Calculated properties

Within DFT-PBEsol, CoIr2Al4 (space group C2/m) is found to have a unit cell volume (14 atoms) of 201.2 Å³. Within DFT-r2SCAN, rhombohedral Zr$_2$Se$_3$ (space group #167) is found to have a volume of the unit cell (hexagonal axes, Z = 6) of 729.3 Å³. tetragonal WAl$_2$O$_6$ (space group #136) was studied in r2SCAN+rVV10, where its unit cell volume equals 172.1 Å³ and its number of formula units Z equals 2. Within DFT-PBEsol, hexagonal Nb$_5$HfN$_6$ (space group #187) is found to have a unit cell volume of 126.4 Å³ and a number of atoms in the cell of 12. Within DFT-r2SCAN, orthorhombic AgTl$_2$BrCl$_2$ (space group #65) is found to have a volume of the conventional unit cell of 348.7 Å³, a number of formula units Z of 2 and a volume per atom of 29.06 Å³. Within optB86b-vdW, orthorhombic Cd$_2$PdLa (space group #63) is found to have a cell volume V of 366.1 Å³, a number of formula units Z of 4 and a volume per atom of 22.88 Å³. Within r2SCAN+rVV10, rhombohedral B$_6$N$_5$As (space group #155) is found to have a unit cell volume (hexagonal axes, Z = 3) of 381.4 Å³ and a volume per atom of 10.59 Å³. Within DFT-r2SCAN, PtIn4Te2 (space group I4/mcm) is found to have a unit-cell volume of 740.3 Å³, a number of atoms in the cell of 28 and a volume per atom of 26.44 Å³. Within r2SCAN+SOC, cubic Rh$_2$MgSi (space group #225) is found to have a unit cell volume (16 atoms) of 210.8 Å³. Within DFT-PBEsol, chalcopyrite MgSiN$_2$ is found to have a unit cell volume (Z = 4) of 169.8 Å³. tetragonal SnNbCo$_2$ (space group #139) was studied in DFT-r2SCAN, where its conventional cell volume equals 115.6 Å³, its number of formula units Z equals 2 and its volume per atom equals 14.45 Å³. orthorhombic Rh$_4$La$_3$Si$_4$ (space group #71) was studied in DFT-PBEsol, where its unit cell volume equals 419.5 Å³ and its number of atoms in the cell equals 22.